potassium permanganate (I4_1/a, tetragonal), start: HSE06 by G0W0 from HSE06 → minimum direct gap minus fundamental gap (G0W0 on HSE06) 0.07 eV